Calculated properties

Calculations on reidite (zirconium orthosilicate) (space group #88) (600 K) with DFT-r2SCAN yield a median mean free path of heat carriers of 21 nm, a median velocity of the phonons responsible for heat conduction of 4.3 km s⁻¹ and a median phonon scattering time for heat-carrying modes of 4.0 ps.
With r²SCAN+rVV10, we obtain for the dicalcium nitride/1L-PtTe$_2$ junction a rigid work of separation of 1.39 J m-2, an interface distance d of 2.80 angstrom, a contact work function of 3.60 eV and a vacuum level (VL) shift due to the added sheet of 0.837 eV.
With DFT-r2SCAN, we obtain for YAgAl$_3$ (space group #119) a volume-specific absorption cross-section σ$_{abs}$/V of a small sphere in H₂O (400–700 nm) of 11 μm²/μm³ and a volume-specific absorption cross-section σ$_{abs}$/V of a small sphere in H₂O (700–1350 nm) of 5.2 μm²/μm³.
Calculations on alpha-pentalithium gallate (600 K) with DFT-r2SCAN yield a κ$_L$ along a of 3.3 W/m·K, a lattice thermal conductivity along the b axis of 3.2 W/m·K and a lattice part of the thermal conductivity along c of 3.1 W/m·K.